First-principles data

Crystal  Symmetry  Functional  Result
Cd2PbK2Te4  C2/m, no. 12  r2SCAN+rVV10  hull distance 6 meV/atom; cohesive energy 2.75 eV/atom; mass density 5.41 g/cm3; energy of formation including the spin-orbit interaction -0.763 eV/atom
K8At3Br4  C2/m, no. 12  r2SCAN+rVV10  hull distance 54 meV/atom; mass density 3.24 g/cm3; energy of formation including the spin-orbit interaction -1.548 eV/atom